Simulation summary

Formula	Symmetry	System	Functional	Remark	Result
Mo2GeSi	Fm-3m, cubic	-	SevenNet-0 (machine-learned potential)	-	lowest Γ-point phonon frequency excluding acoustic modes (imaginary reported as negative) -68.09 cm^-1
lutetium cadmium germanide (LuCdGe)	P63mc, hexagonal	-	MACE-MPA-0 (machine-learned potential)	doubtful: it relaxed to a cell whose proportions differ from the given one's by over 8%	lowest Γ-point phonon frequency excluding acoustic modes (imaginary reported as negative) 73.43 cm^-1
2H-elemental silver	-	+1% isotropic strain within the (0001) plane	EAM (force field)	-	lowest Γ-point phonon frequency excluding acoustic modes (imaginary reported as negative) 80.25 cm^-1
tantalum tungsten nitride (TaWN)	P3m1, trigonal	-	r2SCAN	-	lowest Γ-point phonon frequency excluding acoustic modes (imaginary reported as negative) 68.62 cm^-1
gallium aluminum phosphide (GaAlP2)	R3m, rhombohedral	cell parameters taken from GaAlAs2	SevenNet-0 (machine-learned potential)	-	lowest Γ-point phonon frequency excluding acoustic modes (imaginary reported as negative) 113.7 cm^-1
ZrNbSi	P3m1	-	r2SCAN	-	lowest Γ-point phonon frequency excluding acoustic modes (imaginary reported as negative) 166.6 cm^-1; ab-plane electron-phonon resistivity at 300 K 19.89 μΩ cm; 300 K lattice-scattering resistivity along c 44.12 μΩ cm; electron-phonon coupling constant λ 0.403; electron MFP at 300 K 5.443 nm
L11 PtCu	-	+3% isotropic strain within the (0001) plane	MEAM (force field)	-	lowest Γ-point phonon frequency excluding acoustic modes (imaginary reported as negative) 110.0 cm^-1
β-strontium cyanamide	-	+0.8% isotropic strain within the (0001) plane	PBEsol	-	lowest Γ-point phonon frequency excluding acoustic modes (imaginary reported as negative) 198.6 cm^-1
NaHgF2	R-3m	-	SevenNet-l3i5 (machine-learned potential)	doubtful: it relaxed to a cell whose proportions differ from the given one's by over 8%	lowest Γ-point phonon frequency excluding acoustic modes (imaginary reported as negative) -34.44 cm^-1
InAl2P2As	I-4m2	-	SCAN	-	lowest Γ-point phonon frequency excluding acoustic modes (imaginary reported as negative) 32.90 cm^-1
indium aluminum oxide (InAlO3)	R3m, rhombohedral	-	MACE-MPA-0 (machine-learned potential)	-	lowest Γ-point phonon frequency excluding acoustic modes (imaginary reported as negative) 175.8 cm^-1
L12 LaPd3	Pm-3m	-3.6% biaxial strain in the (001) plane	PET-OMAD-S (machine-learned potential)	-	lowest Γ-point phonon frequency excluding acoustic modes (imaginary reported as negative) -94.63 cm^-1
WZ indium(III) phosphide	-	-0.8% uniaxial deformation along [1-100]	Vashishta (force field)	-	lowest Γ-point phonon frequency excluding acoustic modes (imaginary reported as negative) 77.69 cm^-1
NbSiC	P4/nmm, tetragonal	-	SevenNet-0 (machine-learned potential)	-	lowest Γ-point phonon frequency excluding acoustic modes (imaginary reported as negative) 41.43 cm^-1
Ga4TeSe2S	R3m, rhombohedral	-	PET-OMat-S+D3(BJ) (machine-learned potential)	-	lowest Γ-point phonon frequency excluding acoustic modes (imaginary reported as negative) 20.82 cm^-1
B2AlP2Sb	I-4m2	-	PET-OMAD-S (machine-learned potential)	-	lowest Γ-point phonon frequency excluding acoustic modes (imaginary reported as negative) 135.8 cm^-1